Simulation summary

r2SCAN+rVV10 gives hexagonal NaBaSb in P-62m, No. 189 a total spin moment of 0.00 μB per formula unit. hybrid DFT (HSE06) predicts that hexagonal YRu3AlSb in P-6m2, No. 187 (remark: another spin order may be lower) has a total spin moment of 1.23 μB per formula unit. r2SCAN+rVV10 gives tetragonal CsNaWS4 in I-4, No. 82 a total spin moment of 0.00 μB per formula unit. HSEsol predicts that tetragonal NaBaInAs2 in I-4m2, No. 119 has a total spin moment of 0.00 μB per formula unit.